Simulation summary

* VMoNbS6 (vanadium molybdenum niobium sulfide) (Cm, no. 8): PBEsol+DMFT electronic heat capacity coefficient γ 7.524 mJ/(mol K²)